magnesium telluride [P6_3mc] by PET-OMat-S (machine-learned potential) -> cell volume V 276.2 Å³, number of atoms in the cell 8